## Ba2CuAgCd2S5 (#8), +0.75% (001) biaxial strain
evGW0@PBEsol results
calculated smallest direct gap: 1.744 eV

## ordered MgScMo0.5W0.5O4 (#12)
HISS results
remark: not the ground state
calculated smallest direct gap: 2.993 eV
largest spin moment on one atom: 1.867 μB

## Al3PAsSb (#20)
r2SCAN results
calculated smallest direct gap: 1.554 eV

## CsRb3Sr2Ca2As4 (Fmm2), at 1 GPa
LDA results
calculated smallest direct gap: 1.082 eV